Formula, Space group, Theory, Theoretical bandgap [eV]
triclinic C₇H₁₁ClN₂O₂S, "P1̄, No. 2", HSE06, 4.31